First-principles data

Q: What does PET-OMAD-S (machine-learned potential) give for rhombohedral Ni$_{3}$ZnO$_{7}$ in R-3?
A: The unit cell volume (hexagonal axes, 66 atoms) is 662.4 Å³.

Task: estimate the r²SCAN result for PtCu2Zn in P4/mmm.
Answer: cell volume V (Z = 1) 51.48 Å³ and volume per atom 12.87 Å³

Q: What does r²SCAN give for calcium metaborate-I?
A: The unit cell volume (Z = 4) is 307.7 Å³ and the volume per atom is 10.99 Å³.

Task: estimate the r²SCAN result for orthorhombic ZrTi$_{3}$O$_{8}$ in Pmmm.
Answer: volume of the unit cell 133.0 Å³ and number of formula units Z 1

Task: estimate the r²SCAN result for α-nickel molybdate.
Answer: conventional cell volume 582.7 Å³ and number of formula units Z 8

Q: What does HSE give for orthorhombic Sr$_{2}$OSe in Pmmn?
A: The conventional cell volume is 197.0 Å³, the number of atoms in the cell is 8 and the volume per atom is 24.63 Å³.

Q: What does r2SCAN+rVV10 give for monoclinic Tl$_{2}$MnTi$_{2}$Se$_{6}$ in C2/m?
A: The volume of the unit cell is 551.8 Å³ and the number of formula units Z is 2.

Q: What does r²SCAN give for tetragonal Li$_{2}$V$_{2}$Os$_{2}$SnPb in P-4m2?
A: The unit-cell volume (Z = 1) is 121.2 Å³.

Task: estimate the MACE-MPA-0 (machine-learned potential) result for cubic MnAu$_{2}$Sn in Fm-3m.
Answer: cell volume (Z = 4) 302.1 Å³ and volume per atom 18.88 Å³

Task: estimate the r²SCAN result for monoclinic LiSe$_{8}$ in C2.
Answer: volume of the conventional unit cell (Z = 2) 510.6 Å³

Q: What does GGA-PBEsol give for SnPb5S3Te3 in Cm?
A: The volume of the unit cell is 702.4 Å³, the number of formula units Z is 2 and the volume per atom is 29.27 Å³.

Task: estimate the r2SCAN+rVV10 result for trigonal vanadium(III) bromide in P-31m.
Answer: conventional cell volume (Z = 2) 219.8 Å³

Task: estimate the r²SCAN result for monoclinic MnPt$_{2}$Ni$_{2}$ in C2/m (remark: not the ground state).
Answer: cell volume (10 atoms) 133.1 Å³

Task: estimate the r2SCANh result for rhombohedral LiScS$_{2}$ in R-3m.
Answer: conventional cell volume (hexagonal axes, 12 atoms) 214.4 Å³

Q: What does r2SCAN+D3(BJ) give for trigonal Ti$_{2}$Mo$_{2}$S$_{5}$Te$_{3}$ in P3m1?
A: The unit-cell volume is 254.5 Å³, the number of formula units Z is 1 and the volume per atom is 21.21 Å³.

Task: estimate the r²SCAN result for orthorhombic LaPdSi$_{2}$ in Cmcm.
Answer: cell volume V (16 atoms) 315.2 Å³

Q: What does GFN1-xTB (tight binding) give for monoclinic Ga$_{6}$AlN$_{7}$ in C2/m (remark: doubtful: it relaxed to a cell whose proportions differ from the given one's by over 8%)?
A: The cell volume V (Z = 2) is 319.3 Å³ and the volume per atom is 11.40 Å³.

Task: estimate the r²SCAN result for tetragonal MnInAs in P4/nmm.
Answer: conventional cell volume (Z = 2) 142.3 Å³

Q: What does SevenNet-l3i5 (machine-learned potential) give for Ta2VSi6 in C222?
A: The unit cell volume (18 atoms) is 254.4 Å³.

Q: What does r²SCAN give for hexagonal LiDySn in P6$_{3}$mc?
A: The volume of the conventional unit cell (Z = 8) is 552.2 Å³.

Q: What does rSCAN give for cubic MgRh$_{2}$In in Fm-3m?
A: The cell volume V is 249.2 Å³, the number of atoms in the cell is 16 and the volume per atom is 15.58 Å³.

Task: estimate the r²SCAN result for trigonal VCuBe$_{4}$ in P-3m1.
Answer: unit cell volume (12 atoms) 111.4 Å³ and volume per atom 9.280 Å³

Task: estimate the GGA-PBE result for tetragonal NdScSi in I4/mmm.
Answer: unit cell volume 293.2 Å³ and number of atoms in the cell 12

Q: What does HSE give for monoclinic Co$_{8}$BC$_{3}$ in C2/m (remark: doubtful)?
A: The unit cell volume is 223.4 Å³ and the number of formula units Z is 2.

Task: estimate the MACE-MPA-0 (machine-learned potential) result for trigonal Ga$_{3}$AlIn$_{2}$N$_{6}$ in P31m.
Answer: conventional cell volume (Z = 1) 153.4 Å³

Task: estimate the PET-OMat-S (machine-learned potential) result for Co2Ag3Cu in P2/m.
Answer: unit cell volume (6 atoms) 88.31 Å³

Task: estimate the BEEF-vdW result for trigonal Ti$_{3}$HfAl$_{8}$ in P3m1.
Answer: unit-cell volume 195.8 Å³ and number of formula units Z 1

Q: What does rVV10 give for NbWS2Se2 in C2/m?
A: The volume of the conventional unit cell (24 atoms) is 500.5 Å³.

Task: estimate the r2SCAN+rVV10 result for monoclinic arsenic selenide in P2$_{1}$.
Answer: unit cell volume 272.4 Å³ and number of formula units Z 2

Q: What does r²SCAN give for SmZnAsO in R-3m?
A: The volume of the unit cell (hexagonal axes, 24 atoms) is 436.1 Å³.

Q: What does r2SCAN+rVV10 give for zincblende aluminum phosphide in F-43m?
A: The unit cell volume is 163.7 Å³ and the number of atoms in the cell is 8.

Q: What does r²SCAN give for SrSbO2Cl in P21/m?
A: The cell volume V (Z = 2) is 213.9 Å³.